With HSE06, we obtain for Ge on Si's site next to P on Si's site in β-Si3N4 (P63/m) (remark: Ge_Si–P_Si(-5) has rearranged away from the named sites; some electrons of Ge_Si–P_Si(-5) may be the host's own; Ge_Si–P_Si(-5) may not be converged; some electrons of P_Si(-3) may be the host's own) a binding energy (positive if they attract) (Fermi level at the conduction band's bottom) of -1.57 eV.
Calculations on the N-As pair (N<sub>O</sub>–As<sub>Si</sub>) in α-quartz silicon dioxide with HSE06 yield a binding energy (positive if they attract) (As_Si(+1) + N_O(0) → As_Si–N_O(+1)) of 0.60 eV and a binding energy (positive if they attract) (As_Si(+1) + N_O(-1) → As_Si–N_O(0)) of 2.76 eV.
With HSE06, we obtain for the Mg-F pair (Mg<sub>Hf</sub>–F<sub>O</sub>) in hafnia (HfO<sub>2</sub>) (#29) (remark: the host may rearrange around Mg_Hf(0)) a binding energy (positive if they attract) (between neutral defects) of 5.10 eV.